Calculated properties

crystal, space group, method, ρ [g/cm3], average nearest-neighbor distance ⟨dNN⟩ [Å], a [Å], b [Å], cell parameter along the c axis [Å], mean distance d_avg of the 4 nearest atoms from the B site [Å]
orthorhombic InB4Sb5, "Imm2, No. 44", r²SCAN, 6.124, 2.340, 3.832, 19.64, 5.525, 2.314